1. Sr₂MnSi₂O₇ melilite: r2SCAN+U and HSE06 (remark: signs depend on the cell's orientation) piezoelectric coefficient d14 -0.7 pC/N, piezoelectric coefficient d36 -3.1 pC/N
2. ordered ZnSnSb₀.₅P₁.₅ (space group C2): r2SCAN+rVV10 and r2SCAN (remark: signs depend on the cell's orientation) piezoelectric coefficient d14 0.1 pC/N, piezoelectric coefficient d16 -0.6 pC/N, piezoelectric coefficient d21 -0.5 pC/N, piezoelectric coefficient d22 0.3 pC/N, piezoelectric coefficient d23 -0.1 pC/N, piezoelectric coefficient d25 1.1 pC/N